Calculated properties

La$_{3}$Rh$_{4}$Ge$_{4}$ [Immm] by r2SCAN meta-GGA → electrons per atom (filled shells, Ge 4s) 1.3, band centre from the Fermi level (filled shells, Ge 4s) -9.02 eV, electrons per atom (filled shells, Ge 4p) 2.8, band centre from the Fermi level (filled shells, Ge 4p) -3.07 eV
Cs3RuCl7 [P4/mbm] by r2SCAN+rVV10 → electrons per atom (filled shells, Cs 5p) 6.0, band centre from the valence band top (filled shells, Cs 5p) -6.90 eV, electrons per atom (filled shells, Ru 4d) 6.2, band centre from the valence band top (filled shells, Ru 4d) -3.43 eV, electrons per atom (filled shells, Cl 3p) 5.5, band centre from the valence band top (filled shells, Cl 3p) -2.31 eV